Simulation summary

Compound & Space group & Theory & Result \\
\hline
Cd3ZnO4 & P-43m & r²SCAN & mean Bader basin volume (Cd) 17.3 Å³; mean Bader basin volume (Zn) 11.1 Å³; mean Bader basin volume (O) 14.3 Å³ \\
Fe3IBr7 & P1 & r2SCAN+U+rVV10 & mean Bader basin volume (Fe) 11.1 Å³; mean Bader basin volume (I) 37.4 Å³; mean Bader basin volume (Br) 33.7 Å³ \\
Zr4PN3 & P63/mmc & r²SCAN & mean Bader basin volume (Zr) 12.1 Å³; mean Bader basin volume (P) 20.9 Å³; mean Bader basin volume (N) 13.0 Å³ \\
Ta6NiRu5 & Immm & r²SCAN & mean Bader basin volume (Ta) 13.7 Å³; mean Bader basin volume (Ni) 13.5 Å³; mean Bader basin volume (Ru) 18.1 Å³ \\
BaLa₂NiO₅ & Immm & r2SCAN+U & mean Bader basin volume (Ba) 24.6 Å³; mean Bader basin volume (La) 18.2 Å³; mean Bader basin volume (Ni) 9.0 Å³; mean Bader basin volume (O) 13.8 Å³ \\
Li₃NdBi₂ & P3̄m1 & r²SCAN & mean Bader basin volume (Li) 4.0 Å³; mean Bader basin volume (Nd) 23.3 Å³; mean Bader basin volume (Bi) 53.5 Å³ \\
KAuCl3 & P21/c & r2SCAN+rVV10 & mean Bader basin volume (K) 21.1 Å³; mean Bader basin volume (Au) 21.5 Å³; mean Bader basin volume (Cl) 29.8 Å³ \\
YCu₂Ga₃ & C2/m & r²SCAN & mean Bader basin volume (Y) 16.0 Å³; mean Bader basin volume (Cu) 15.9 Å³; mean Bader basin volume (Ga) 17.2 Å³ \\
SrCaB₂O₅ & Pbca & r²SCAN & mean Bader basin volume (Sr) 17.3 Å³; mean Bader basin volume (Ca) 11.5 Å³; mean Bader basin volume (B) 1.6 Å³; mean Bader basin volume (O) 16.2 Å³ \\
AgBi & P6₃/mmc & r2SCAN+rVV10 & mean Bader basin volume (Ag) 20.4 Å³; mean Bader basin volume (Bi) 29.9 Å³ \\
Y₆TeSe₂S₃ & C2/m & r²SCAN & mean Bader basin volume (Y) 16.0 Å³; mean Bader basin volume (Te) 37.7 Å³; mean Bader basin volume (Se) 32.6 Å³; mean Bader basin volume (S) 27.4 Å³ \\
Y9Mg4Ru & P63/mmc & r²SCAN & mean Bader basin volume (Y) 25.6 Å³; mean Bader basin volume (Mg) 30.2 Å³; mean Bader basin volume (Ru) 39.1 Å³ \\
Hf₂AuAl & P4/mmm & r²SCAN & mean Bader basin volume (Hf) 16.5 Å³; mean Bader basin volume (Au) 22.8 Å³; mean Bader basin volume (Al) 19.3 Å³ \\
Sr₃In₄Al₂ & C2/m & r²SCAN & mean Bader basin volume (Sr) 21.4 Å³; mean Bader basin volume (In) 37.5 Å³; mean Bader basin volume (Al) 24.0 Å³ \\
YZnGa & Imm2 & r²SCAN & mean Bader basin volume (Y) 16.4 Å³; mean Bader basin volume (Zn) 20.5 Å³; mean Bader basin volume (Ga) 23.3 Å³ \\
Ag₂BO₂F & Cmcm & r²SCAN & mean Bader basin volume (Ag) 21.4 Å³; mean Bader basin volume (B) 1.6 Å³; mean Bader basin volume (O) 15.4 Å³; mean Bader basin volume (F) 15.1 Å³ \\
Y₂Fe₂Rh₂IrB₄ & Fmmm & r²SCAN & mean Bader basin volume (Y) 14.7 Å³; mean Bader basin volume (Fe) 12.1 Å³; mean Bader basin volume (Rh) 17.2 Å³; mean Bader basin volume (Ir) 21.0 Å³; mean Bader basin volume (B) 9.2 Å³ \\
YPtAuZn & R3m & r²SCAN & mean Bader basin volume (Y) 14.8 Å³; mean Bader basin volume (Pt) 24.7 Å³; mean Bader basin volume (Au) 24.8 Å³; mean Bader basin volume (Zn) 13.6 Å³ \\
Ni₇UO₂(BO₄)₂(BO₃)₂ & Pnnm & r2SCAN+U & mean Bader basin volume (Ni) 8.8 Å³; mean Bader basin volume (U) 14.5 Å³; mean Bader basin volume (B) 1.4 Å³; mean Bader basin volume (O) 11.6 Å³ \\
Heusler Rh₂MnSn & - & r²SCAN & mean Bader basin volume (Rh) 17.5 Å³; mean Bader basin volume (Mn) 10.7 Å³; mean Bader basin volume (Sn) 15.3 Å³ \\
SrPd₆Ag₆ & Immm & r²SCAN & mean Bader basin volume (Sr) 18.1 Å³; mean Bader basin volume (Pd) 17.7 Å³; mean Bader basin volume (Ag) 17.9 Å³ \\
Y2Ni3RuSi4 & P-4m2 & r²SCAN & mean Bader basin volume (Y) 14.2 Å³; mean Bader basin volume (Ni) 14.8 Å³; mean Bader basin volume (Ru) 19.7 Å³; mean Bader basin volume (Si) 14.5 Å³ \\
LaSbS₃ & P2₁/c & r2SCAN+rVV10 & mean Bader basin volume (La) 20.8 Å³; mean Bader basin volume (Sb) 24.5 Å³; mean Bader basin volume (S) 27.7 Å³ \\
Ca₂Au₂InAl₃ & Cm & r²SCAN & mean Bader basin volume (Ca) 13.9 Å³; mean Bader basin volume (Au) 34.2 Å³; mean Bader basin volume (In) 25.9 Å³; mean Bader basin volume (Al) 15.0 Å³ \\